Simulation summary

Task: estimate the r2SCAN+rVV10 result for MnOSe (Pnma, No. 62) (temperature: 600 K).
Answer: median free path (heat carriers) 51 nm, median speed (heat carriers) 3.1 km/s and median lifetime (heat carriers) 14 ps

Q: What does r²SCAN give for L11 PtCu (R-3m, No. 166) (temperature: 600 K)?
A: The median free path (heat carriers) is 5.7 nm, the median speed (heat carriers) is 2.1 km/s and the median lifetime (heat carriers) is 2.2 ps.

Q: What does r²SCAN give for CaNb2O3(PO4)2 (C2/c, No. 15) (temperature: 600 K)?
A: The median free path (heat carriers) is 3.1 nm, the median speed (heat carriers) is 3.1 km/s and the median lifetime (heat carriers) is 1.2 ps.

Task: estimate the r²SCAN result for Li2Si3O7 (Pbcm, No. 57) (temperature: 300 K).
Answer: median free path (heat carriers) 7.6 nm, median speed (heat carriers) 2.8 km/s and median lifetime (heat carriers) 2.6 ps

Q: What does r²SCAN give for ordered Mg0.25Zn0.75S (I-42m, No. 121) (temperature: 300 K)?
A: The median free path (heat carriers) is 310 nm, the median speed (heat carriers) is 2.9 km/s and the median lifetime (heat carriers) is 100 ps.

Q: What does r²SCAN give for Ag2BeSnS4 (I-42m, No. 121) (temperature: 300 K)?
A: The median free path (heat carriers) is 6.8 nm, the median speed (heat carriers) is 1.9 km/s and the median lifetime (heat carriers) is 2.9 ps.

Q: What does r²SCAN give for La2ReO5 (I4/m, No. 87) (temperature: 300 K)?
A: The median free path (heat carriers) is 75 nm, the median speed (heat carriers) is 2.7 km/s and the median lifetime (heat carriers) is 23 ps.

Task: estimate the r²SCAN result for Y3AuO6 (P-1) (at 300 K).
Answer: median free path (heat carriers) 86 nm, median speed (heat carriers) 3.1 km/s and median lifetime (heat carriers) 24 ps

Task: estimate the r2SCAN+rVV10 result for Ba6Te5S (C2/m, No. 12) (temperature: 600 K).
Answer: median free path (heat carriers) 18 nm, median speed (heat carriers) 1.6 km/s and median lifetime (heat carriers) 8.8 ps

Q: What does r²SCAN give for Mg3MoO6 (R3) (at 300 K)?
A: The median free path (heat carriers) is 37 nm, the median speed (heat carriers) is 4.1 km/s and the median lifetime (heat carriers) is 7.2 ps.

Task: estimate the r²SCAN result for Co2B (I4/mcm, No. 140) (temperature: 600 K).
Answer: median free path (heat carriers) 16 nm, median speed (heat carriers) 3.7 km/s and median lifetime (heat carriers) 3.6 ps

Task: estimate the r²SCAN result for LiCaGaN2 (P21/c, No. 14) (temperature: 300 K).
Answer: median free path (heat carriers) 61 nm, median speed (heat carriers) 4.4 km/s and median lifetime (heat carriers) 12 ps